Formula & Theory & Remark & Refractive index at a wavelength of 1550 nm \\
\hline
amorphous germanium-antimony-selenium-sulfur (33 at.% Ge, 24 at.% Sb, 24 at.% Se and 19 at.% S) & r²SCAN with HSE06's shift & a learned potential made the glass & 3.957 \\
amorphous arsenic-selenium-sulfur (32 at.% As, 5 at.% Se and 63 at.% S) & r²SCAN with HSE06's shift & a learned potential made the glass & 2.418 \\
amorphous Ge16Se62Te22 & r²SCAN with HSE06's shift & a learned potential made the glass & 2.894 \\
amorphous germanium-antimony-selenium-sulfur (23 at.% Ge, 11 at.% Sb, 53 at.% Se and 13 at.% S) & r²SCAN with HSE06's shift & a learned potential made the glass & 2.511 \\
amorphous antimony-selenium (51 at.% Sb and 49 at.% Se) & r²SCAN with HSE06's shift & a learned potential made the glass & 4.108 \\
amorphous gallium-germanium-tellurium-selenium (9 at.% Ga, 30 at.% Ge, 31 at.% Te and 30 at.% Se) & r²SCAN with HSE06's shift & a learned potential made the glass & 3.556 \\
amorphous germanium-tellurium-selenium (40 at.% Ge, 34 at.% Te and 26 at.% Se) & r²SCAN with HSE06's shift & a learned potential made the glass & 3.741 \\
amorphous arsenic-antimony-selenium (42 at.% As, 6 at.% Sb and 52 at.% Se) & r²SCAN with HSE06's shift & a learned potential made the glass & 3.015 \\
amorphous germanium-phosphorus-tellurium-sulfur (14 at.% Ge, 9 at.% P, 50 at.% Te and 27 at.% S) & r²SCAN with HSE06's shift & a learned potential made the glass & 3.411 \\
amorphous germanium-tellurium-selenium (22 at.% Ge, 28 at.% Te and 50 at.% Se) & r²SCAN with HSE06's shift & a learned potential made the glass & 2.829 \\
amorphous Sb30As18Ge7Se45 & r²SCAN with HSE06's shift & a learned potential made the glass & 3.533 \\
amorphous germanium-arsenic-tellurium (12 at.% Ge, 22 at.% As and 66 at.% Te) & r²SCAN with HSE06's shift & a learned potential made the glass & 4.324 \\
amorphous germanium-antimony-tellurium-sulfur (5 at.% Ge, 31 at.% Sb, 41 at.% Te and 23 at.% S) & r²SCAN with HSE06's shift & a learned potential made the glass & 4.122 \\
amorphous germanium-tellurium-sulfur (23 at.% Ge, 47 at.% Te and 30 at.% S) & r²SCAN with HSE06's shift & a learned potential made the glass & 3.385 \\
amorphous germanium-antimony-selenium (42 at.% Ge, 19 at.% Sb and 39 at.% Se) & r²SCAN with HSE06's shift & a learned potential made the glass & 4.164 \\
amorphous germanium-antimony-tellurium-sulfur (11 at.% Ge, 24 at.% Sb, 40 at.% Te and 25 at.% S) & r²SCAN with HSE06's shift & a learned potential made the glass & 3.632 \\
amorphous arsenic-selenium (47 at.% As and 53 at.% Se) & r²SCAN with HSE06's shift & a learned potential made the glass & 2.887 \\
amorphous gallium-germanium-tellurium-selenium (28 at.% Ga, 6 at.% Ge, 21 at.% Te and 45 at.% Se) & r²SCAN with HSE06's shift & a learned potential made the glass & 3.104 \\
amorphous germanium-antimony-tellurium-selenium (19 at.% Ge, 18 at.% Sb, 51 at.% Te and 12 at.% Se) & r²SCAN with HSE06's shift & a learned potential made the glass & 4.409 \\
amorphous germanium-tellurium-sulfur (19 at.% Ge, 35 at.% Te and 46 at.% S) & r²SCAN with HSE06's shift & a learned potential made the glass & 2.977 \\